DFT results

Zn2HfO4 in C2/m, #12
functional: DFT (PBEsol)
unit cell volume: 178.4 Å³
number of formula units Z: 2

LaYSbBi in R3m, #160
functional: DFT (r2SCAN)
volume of the conventional unit cell (hexagonal axes, Z = 3): 400.4 Å³

MgGa2SnN4 in Pmn21
functional: hybrid DFT (HSE06)
unit cell volume (16 atoms): 200.6 Å³
volume per atom: 12.54 Å³

VO2(IO3) in Pc, #7
functional: r2SCAN+D4
unit cell volume (Z = 2): 190.5 Å³

Cr3MnAl2 in P4mm, #99
functional: DFT (r2SCAN)
unit cell volume (Z = 1): 81.90 Å³
volume per atom: 13.65 Å³

Sb in Pm-3m, #221
functional: PBE+D3
unit-cell volume: 30.12 Å³
number of atoms in the cell: 1

SnSiGe2 in P-4m2, #115
functional: PET-OMAD-S (machine-learned potential)
volume of the unit cell: 98.53 Å³
number of formula units Z: 1
volume per atom: 24.63 Å³

TiCuGa2 in P4/mmm
functional: r2SCAN+rVV10
volume of the conventional unit cell (Z = 1): 56.40 Å³

Tl2TeI6 in P21/c
functional: r2SCAN+D4
conventional cell volume (18 atoms): 748.4 Å³

Hf2FeCo4Ni2 in C2
functional: MACE-MPA-0 (machine-learned potential)
volume of the unit cell: 234.9 Å³
number of formula units Z: 2

K2Ca2SbBi in P4mm
functional: SCAN+rVV10
cell volume V: 234.9 Å³
number of atoms in the cell: 6

SrYbI4 in P2/m
functional: r2SCAN+rVV10
volume of the conventional unit cell (Z = 1): 254.9 Å³

CuAu2In2 in P-3m1, #164
functional: DFT (r2SCAN)
volume of the unit cell: 98.75 Å³
number of formula units Z: 1
volume per atom: 19.75 Å³

Fr2AgAsCl6 in Fm-3m
functional: PBEsol+SOC
conventional cell volume (40 atoms): 1106 Å³

RbKAlGaH8 in P2/m, #10
functional: DFT (PBEsol)
unit cell volume: 143.1 Å³
number of formula units Z: 1

Al2NP in P3m1, #156
functional: MACE-MPA-0 (machine-learned potential)
unit cell volume (4 atoms): 60.79 Å³
volume per atom: 15.20 Å³

TaCoAl5 in P4/mmm, #123
functional: BEEF-vdW
cell volume: 108.2 Å³
number of formula units Z: 1

BaPb2Nb2O8 in R3m
functional: hybrid DFT (HSE06)
volume of the conventional unit cell (hexagonal axes, 39 atoms): 673.6 Å³

BaLaAgS2Se in Cmcm
functional: DFT (r2SCAN)
unit cell volume: 668.5 Å³
number of formula units Z: 4
volume per atom: 27.85 Å³

Bi3AsTe6 in R3m, #160
functional: GFN1-xTB (tight binding)
unit cell volume (hexagonal axes): 864.0 Å³
number of atoms in the cell: 30
volume per atom: 28.80 Å³

Y2Ti2Ga2B in C2/m, #12
functional: hybrid DFT (HSE06)
unit-cell volume (Z = 2): 280.5 Å³
volume per atom: 20.03 Å³

AuSbSe2 in P3m1
functional: DFT (PBEsol)
unit cell volume (4 atoms): 114.0 Å³

GaAs
functional: PBE+D3(BJ)
unit cell volume: 183.1 Å³
number of atoms in the cell: 8

Cd5Se3Te2 in R3m, #160
functional: r2SCAN+SOC
volume of the unit cell (hexagonal axes, 30 atoms): 939.2 Å³